DFT results

When tetragonal PtFe2Pd in P4/mmm is calculated with vdW-DF-cx, the total magnetic moment per atom is 1.7 μB per atom.
When tetragonal PdNi2Al in P4/mmm is calculated with PBEsol, the total magnetic moment per atom is 0.2 μB per atom.